compound & space group & theory & remark & result \\
\hline
NaAgGaAlO4 & I-4 & DFT-PBEsol & - & volume of the conventional unit cell 205.2 Å³; number of formula units Z 2 \\
TiSiTe & I4/mmm & optB86b-vdW & - & unit-cell volume 244.6 Å³; number of atoms in the cell 12; volume per atom 20.38 Å³ \\
V2RuCoSi2 & R-3m & DFT-PBEsol & - & cell volume V (hexagonal axes, 18 atoms) 256.4 Å³; volume per atom 14.24 Å³ \\
Hf-Rh compound Hf$_2$Rh$_3$ & I4/mmm, tetragonal & DFT-PBEsol & - & cell volume (10 atoms) 162.0 Å³ \\
AuAgAl & R3m & PET-OMAD-S (machine-learned potential) & - & unit cell volume (hexagonal axes, 9 atoms) 147.9 Å³; volume per atom 16.43 Å³ \\
cadmium indium gallium telluride (CdInGaTe$_4$) & I$\bar{4}$, tetragonal & r²SCAN+rVV10 & - & unit cell volume (Z = 2) 466.8 Å³; volume per atom 33.34 Å³ \\
Y-Cu-Bi compound Y$_4$Cu$_3$Bi$_8$ & P$\bar{4}$m2, tetragonal & r²SCAN+rVV10 & - & volume of the unit cell (Z = 1) 383.7 Å³; volume per atom 25.58 Å³ \\
vanadium palladium copper phosphide (VPdCuP$_2$) & Pnma, orthorhombic & r²SCAN+rVV10 & - & unit cell volume (Z = 4) 275.6 Å³ \\
K$_2$Mg$_2$AsSb & P4mm, tetragonal & PBEsol+D3 & - & unit cell volume 168.3 Å³; number of atoms in the cell 6; volume per atom 28.05 Å³ \\
potassium erbium tin iodide (KErSnI$_6$) & P312, trigonal & r²SCAN+rVV10 & - & volume of the conventional unit cell 396.0 Å³; number of atoms in the cell 9 \\
SnSi$_2$Se$_4$S$_2$ & Ibam, orthorhombic & DFT-r2SCAN & - & conventional cell volume (Z = 4) 1134 Å³ \\
Y$_2$ZnAs$_2$Se & P3m1, trigonal & r²SCAN+rVV10 & - & cell volume V (72 atoms) 1716 Å³ \\
CdAlSbTe & Pmn21 & HSE06+D3 & - & unit cell volume (Z = 2) 243.7 Å³ \\
iron platinum nickel silicide (Fe$_2$PtNiSi$_4$) & Amm2, orthorhombic & DFT-r2SCAN & - & cell volume 195.3 Å³; number of formula units Z 2 \\
MgScCu3Ag & R3m & DFT-PBEsol & - & volume of the conventional unit cell (hexagonal axes, 18 atoms) 273.9 Å³; volume per atom 15.22 Å³ \\
tricadmium silicate & P4/nmm, tetragonal & DFT-PBEsol & - & cell volume 233.3 Å³; number of atoms in the cell 18 \\
strontium iridium oxide (Sr$_2$IrO$_5$) & P2$_1$/c, monoclinic & DFT-r2SCAN & - & cell volume (Z = 8) 871.0 Å³ \\
Ba-Pd-In-Sn compound BaPdInSn$_2$ & I4mm, tetragonal & DFT-PBEsol & - & volume of the conventional unit cell (10 atoms) 264.0 Å³ \\
löllingite-type ruthenium diarsenide & - & DFT-r2SCAN & - & volume of the conventional unit cell 101.2 Å³; number of atoms in the cell 6 \\
tantalum ditelluride & P6$_3$/mmc, hexagonal & DFT (LDA) & - & unit cell volume 302.4 Å³; number of formula units Z 4; volume per atom 25.20 Å³ \\
beryllium oxide & P4$_2$/mnm, tetragonal & DFT-PBEsol & - & unit cell volume (Z = 4) 57.07 Å³ \\
Y-Al compound Y$_8$Al & I4/mmm, tetragonal & PET-OMAD-S (machine-learned potential) & - & cell volume V 519.5 Å³; number of atoms in the cell 18; volume per atom 28.86 Å³ \\
La-Zr-Pd compound LaZr$_2$Pd$_2$ & I4/mmm, tetragonal & DFT-PBEsol & - & cell volume 228.3 Å³; number of atoms in the cell 10 \\
ScInO3 & R-3 & DFT-r2SCAN & - & volume of the unit cell (hexagonal axes, Z = 6) 369.0 Å³ \\
CuAl3 & I4/mmm & DFT (LDA) & - & unit cell volume (8 atoms) 115.0 Å³ \\
Pb$_2$SO$_5$ & C2/m, monoclinic & r²SCAN+rVV10 & - & cell volume V 488.5 Å³; number of formula units Z 4; volume per atom 15.26 Å³ \\
Zr-Nb-Rh compound Zr$_6$NbRh$_2$ & C2/m, monoclinic & DFT-r2SCAN & - & unit cell volume 359.6 Å³; number of atoms in the cell 18 \\
Ba3Sr3TiO8 & C2/m & DFT-r2SCAN & - & conventional cell volume (30 atoms) 557.2 Å³ \\
boron phosphide & R3m, rhombohedral & r²SCAN+rVV10 & - & unit cell volume (hexagonal axes, Z = 9) 209.2 Å³ \\
B1 sodium chloride & - & r²SCAN+rVV10 & - & unit cell volume 172.6 Å³; number of formula units Z 4; volume per atom 21.57 Å³ \\
Mn$_2$NF & R$\bar{3}$m, rhombohedral & MACE-MPA-0 (machine-learned potential) & not the ground state & volume of the unit cell (hexagonal axes) 177.9 Å³; number of atoms in the cell 12; volume per atom 14.83 Å³ \\
HgAsSe2 & R-3m & DFT-r2SCAN & - & unit cell volume (hexagonal axes, 12 atoms) 277.5 Å³; volume per atom 23.12 Å³ \\